DFT results

In the lab, Ge0.25Si0.75 (alloy, amorphous) shows a thermal conductivity of 0.76 W/(m K) (film, differential 3-omega). ordered Ge0.25Si0.75 [P-4m2] (biaxial ε_∥ = +1.5%, (001) plane) was studied in PBEsol (remark: doubtful: two programs disagree under PBEsol), where its lattice thermal conductivity along the c axis at 300 K equals 58.17 W/(m K).